Simulation summary

Q: What does r2SCAN+rVV10 give for the (100) surface of RbErHgTe3 (Cmcm) (remark: a learned potential puts a cut that couldn't be used 0.06 J/m² lower; 4f levels left out)?
A: The E_vac − E_VBM (semilocal DFT) is 4.38 eV and the surface semi-local DFT electron affinity (EA) is 3.18 eV.